Computed values

monoclinic CaZrSi2O7 (C2)
functional: r²SCAN
powder d: 1.30 pm/V
largest d with pump and harmonic polarised alike: 1.88 pm/V
Miller ratio: 0.127 pm/V

monoclinic ZnZrNb2O8 (P2)
functional: r²SCAN
powder d: 1.17 pm/V
largest d with pump and harmonic polarised alike: 1.98 pm/V
Miller ratio: 0.017 pm/V

monoclinic C2H9Ag2N2S3Sb (Pc)
functional: r²SCAN
powder d: 4.77 pm/V
largest d with pump and harmonic polarised alike: 10.4 pm/V
Miller ratio: 0.088 pm/V

ZnMo2O7 (P21)
functional: r²SCAN
powder d: 1.13 pm/V
largest d with pump and harmonic polarised alike: 2.34 pm/V
Miller ratio: 0.118 pm/V

monoclinic TlSbP2S6 (P21)
functional: r²SCAN
powder d: 21.1 pm/V
largest d with pump and harmonic polarised alike: 44.9 pm/V
Miller ratio: 0.119 pm/V

monoclinic ordered Mg0.125Zn0.875O (Cm)
functional: r²SCAN
powder d: 7.31 pm/V
largest d with pump and harmonic polarised alike: 15.3 pm/V
Miller ratio: 0.256 pm/V

monoclinic Al10Si2O19 (Pm)
functional: r²SCAN
powder d: 0.13 pm/V
largest d with pump and harmonic polarised alike: 0.26 pm/V
Miller ratio: 0.030 pm/V

ZnGa2Te2S2 (P1)
functional: r²SCAN
powder d: 45.2 pm/V
largest d with pump and harmonic polarised alike: 86.3 pm/V
Miller ratio: 0.172 pm/V

orthorhombic Ga2Te5 (Cmc21)
functional: r²SCAN
powder d: 204 pm/V
largest d with pump and harmonic polarised alike: 331 pm/V
Miller ratio: 0.118 pm/V

orthorhombic Rb2S5 (P212121)
functional: r²SCAN
powder d: 1.77 pm/V
largest d with pump and harmonic polarised alike: 2.42 pm/V
Miller ratio: 0.070 pm/V

cubic Sn6SiO8 (F-43m)
functional: r²SCAN
powder d: 8.09 pm/V
largest d with pump and harmonic polarised alike: 11.1 pm/V
refractive index: 2.24
Miller ratio: 0.125 pm/V

Y4Al4O11 (P1)
functional: r²SCAN
powder d: 4.64 pm/V
largest d with pump and harmonic polarised alike: 8.22 pm/V
Miller ratio: 0.096 pm/V

orthorhombic Zr6O11 (Pmm2)
functional: r²SCAN
powder d: 20.8 pm/V
largest d with pump and harmonic polarised alike: 29.3 pm/V
Miller ratio: 0.117 pm/V

cristobalite-like GeSe2 (I-42d)
functional: r²SCAN
powder d: 49.2 pm/V
largest d with pump and harmonic polarised alike: 67.3 pm/V
Miller ratio: 0.236 pm/V

hexagonal BaNdZn3GaO7 (P63mc)
functional: r²SCAN
powder d: 0.94 pm/V
largest d with pump and harmonic polarised alike: 2.24 pm/V
Miller ratio: 0.042 pm/V

orthorhombic MgSiAsP (I212121)
functional: r²SCAN
powder d: 40.8 pm/V
largest d with pump and harmonic polarised alike: 55.8 pm/V
Miller ratio: 0.110 pm/V

orthorhombic MgCd2O3 (Cmc21)
functional: r²SCAN
powder d: 10.2 pm/V
largest d with pump and harmonic polarised alike: 24.6 pm/V
Miller ratio: 0.291 pm/V

monoclinic SbB3O6 (C2)
functional: r²SCAN
powder d: 1.15 pm/V
largest d with pump and harmonic polarised alike: 1.59 pm/V
Miller ratio: 0.102 pm/V

monoclinic C4H4Li2O6 (Cc)
functional: r²SCAN
powder d: 0.97 pm/V
largest d with pump and harmonic polarised alike: 1.99 pm/V
Miller ratio: 0.330 pm/V

monoclinic Ba3Sc2Ge4O14 (C2)
functional: r²SCAN
powder d: 1.26 pm/V
largest d with pump and harmonic polarised alike: 1.81 pm/V
Miller ratio: 0.093 pm/V

monoclinic In2AlAsSe3 (Cm)
functional: r²SCAN
powder d: 43.2 pm/V
largest d with pump and harmonic polarised alike: 67.6 pm/V
Miller ratio: 0.172 pm/V

triclinic NbSeO5 (P1)
functional: r²SCAN
powder d: 7.32 pm/V
largest d with pump and harmonic polarised alike: 15.6 pm/V
Miller ratio: 0.228 pm/V

TeS (P1)
functional: r²SCAN
powder d: 150 pm/V
largest d with pump and harmonic polarised alike: 281 pm/V
Miller ratio: 0.119 pm/V

InAlTe3 (Cc)
functional: r²SCAN
powder d: 96.0 pm/V
largest d with pump and harmonic polarised alike: 202 pm/V
Miller ratio: 0.253 pm/V

orthorhombic KF·2H2O (Pmc21)
functional: r²SCAN
powder d: 0.14 pm/V
largest d with pump and harmonic polarised alike: 0.23 pm/V
Miller ratio: 0.186 pm/V

orthorhombic HfP2S6 (Fdd2)
functional: r²SCAN
powder d: 8.65 pm/V
largest d with pump and harmonic polarised alike: 14.6 pm/V
Miller ratio: 0.159 pm/V